First-principles data

Crystal & Space group & System & Theory & Result \\
\hline
K₂SSnTe₂ & P3m1 & - & PET-MAD-S 1.6 (machine-learned potential) & lowest optical phonon at the zone centre (negative if imaginary) 41.65 cm⁻¹ \\
CaCu₂Pd₄ & I4/mmm & - & r2SCAN & quadrupole coupling size (Pd) 95.7 MHz; highest NQR line (Pd) 27.6 MHz; field gradient Vzz (Cu) 0.32 ×10²¹ V/m²; field gradient's asymmetry (Cu) 0.00; quadrupole coupling size (Cu) 1.72 MHz; highest NQR line (Cu) 0.860 MHz \\
β-MnO2 & P42/mnm & +1.5% biaxial strain in the (001) plane, other dimensions held & HISS & magnetic moment 0.00 μB/atom \\
Co₂GaRh₃S₈ & R3̄m & - & r²SCAN+rVV10 & bulk modulus 107 GPa \\
AmCsO₈S₂ & P3̄ & - & r2SCAN & electrons per atom (filled shells, S 3p) 1.2; band centre from the valence band top (filled shells, S 3p) -7.61 eV; electrons per atom (filled shells, O 2p) 4.8; band centre from the valence band top (filled shells, O 2p) -4.28 eV \\
GeNa₂PbSe₄ & Cm & - & PBEsol & lowest optical phonon at the zone centre (negative if imaginary) 35.48 cm⁻¹ \\
AsMnO₆Pt & C2/c & - & HSE06 & sizes of the largest moments within atomic spheres (Mn) 3.48 μB \\
Al₄GeTe & P4/nmm & - & r²SCAN+rVV10 & formation energy 0.06 eV/atom \\
Bi₂ILuO₄ & P4/mmm & electrons & r²SCAN+SOC & Seebeck coefficient at 600 K (doping 1e+18 per cm³) -422 μV/K; Seebeck coefficient at 600 K (doping 1e+19 per cm³) -230 μV/K; Seebeck coefficient at 600 K (doping 1e+20 per cm³) -79 μV/K \\
Co₄FeNi₂ & R3m & - & LDA & density of states within about 0.2 eV of the Fermi level 1.270 states/eV per atom; spin polarisation near the Fermi level -43.85 %; largest spin moment on one atom 2.072 μB \\
Aurivillius-phase SrBi2Ta2O9 & Cmc21 & O 1s core level & HSE06 & binding energy from the valence band top 526.63 eV \\
ClFeLiMoO₄ & P2₁/m & - & r²SCAN+U & theoretical band gap 2.36 eV \\